DFT results

At the MACE-MPA-0 (machine-learned potential) level, monoclinic SnPSe3 (space group P2_1/c, monoclinic) shows a unit cell volume of 555.8 Å³ and a number of formula units Z of 4.
According to DFT (r2SCAN), hexagonal Hf2AlO (space group P6_3/mmc, hexagonal) has a unit cell volume (8 atoms) of 122.9 Å³.
According to PET-OMat-S (machine-learned potential), CoMn2O4 (space group Fd-3m) (remark: not the ground state) has a unit cell volume of 629.5 Å³, a number of formula units Z of 8 and a volume per atom of 11.24 Å³.
At the r2SCAN+D3(BJ)-ATM level, orthorhombic Ca2Al3 (space group Immm, orthorhombic) shows a unit cell volume (Z = 2) of 241.3 Å³.
At the DFT-LDA level, orthorhombic Ba2OI2 (space group Ibam, orthorhombic) shows a unit cell volume (Z = 4) of 661.0 Å³ and a volume per atom of 33.05 Å³.
According to rVV10, orthorhombic N3Cl (space group Cmc2_1, orthorhombic) has a unit cell volume (16 atoms) of 265.7 Å³ and a volume per atom of 16.61 Å³.
At the DFT (PBEsol) level, trigonal AgCuAl (space group P3m1, trigonal) shows a unit cell volume of 43.61 Å³, a number of formula units Z of 1 and a volume per atom of 14.54 Å³.
At the SCAN level, delta-Y2S3 shows a unit cell volume (30 atoms) of 715.5 Å³ and a volume per atom of 23.85 Å³.
According to DFT (r2SCAN), trigonal CaMg2Sb2 (space group P-3m1, trigonal) has a unit cell volume (Z = 1) of 142.3 Å³.
According to r2SCAN+rVV10, orthorhombic CsLu2Se6 (space group Immm, orthorhombic) has a unit cell volume (Z = 2) of 498.8 Å³ and a volume per atom of 27.71 Å³.
According to HSE06+D3(BJ), 1T-TaTe2 (space group P-3m1, trigonal) has a unit cell volume (Z = 1) of 73.19 Å³.
According to DFT (PBEsol), orthorhombic Mn3Al4 (space group Immm, orthorhombic) has a unit cell volume (14 atoms) of 188.3 Å³.
At the r2SCAN+rVV10 level, Cu3InAlBi3 (space group P1) shows a unit cell volume of 1925 Å³ and a number of atoms in the cell of 80.
According to DFT (PBEsol), tetragonal VCuPd2 (space group I-4m2, tetragonal) has a unit cell volume (8 atoms) of 106.8 Å³ and a volume per atom of 13.35 Å³.
According to DFT (r2SCAN), rhombohedral LaAuO (space group R-3m, rhombohedral) has a unit cell volume (hexagonal axes, 18 atoms) of 382.7 Å³.
At the DFT (r2SCAN) level, orthorhombic Cu2SiSeS2 (space group Imm2, orthorhombic) shows a unit cell volume of 222.4 Å³ and a number of atoms in the cell of 12.